DFT results

crystal	space group	case	method	remark	result
As₄ScY₃	Cmmm, #65	-	r2SCAN	-	permittivity at 633 nm (ε1) 8.8; permittivity at 633 nm (ε2) 11
strontium nitride iodide	R3̄m, #166	valence-band holes	r2SCAN + spin-orbit coupling	The holes are so heavy that they may hop rather than move in bands, which the calculation assumes	Seebeck coefficient at 900 K (doping 1e+18 per cm³) 929 μV/K; Seebeck coefficient at 900 K (doping 1e+19 per cm³) 731 μV/K; Seebeck coefficient at 900 K (doping 1e+20 per cm³) 532 μV/K; Seebeck coefficient at 900 K (doping 1e+21 per cm³) 333 μV/K
AlB₃Ba₃O₉	R3̄, #148	magnesium-for-aluminum substitution (MgAl), Wyckoff 3a (0, 0, 0), at the chemical potential limit that most favors the defect	r2SCAN with HSE06 band edges	further charges may be stable	formation energy with Fermi level at valence band top (charge +1) 1.90 eV; formation energy with Fermi level at valence band top (charge 0) 1.10 eV; formation energy with Fermi level at valence band top (charge -1) 2.33 eV
YNiSb (110) with a magnesium silicide (110) overlayer	-	-	r2SCAN+rVV10	-	work of separation 1.96 J/m²; shortest distance across 2.31 Å; interface dipole 0.0455 eV
As₃SbTe₆	P2₁/m, #11	(001) in-plane biaxial strain of +3.6%, no out-of-plane cell relaxation	PBEsol	doubtful: it relaxed to a cell whose proportions differ from the given one's by over 8%	electron effective mass 0.12 m_e
Cu₃Ni₂	R3̄m, #166	-	r2SCAN	-	resistivity times mean free path along worst axis 9.88 ×10⁻¹⁶ Ω m²; spin polarisation of current 25 %
a-Si₀.₆₃Al₀.₃₇O₀.₉₆₅N₀.₅₆₇	-	-	r2SCAN+rVV10	a learned potential made the glass; this method failed its lab check; its conductivities tend to be low	Allen-Feldman thermal conductivity at 300 K 1.23 W/(m K); thermal diffusivity at 300 K 0.570 mm²/s
BiP₂Y₃	P3̄m1, #164	-	HSE06	-	calculated band gap 0.0 eV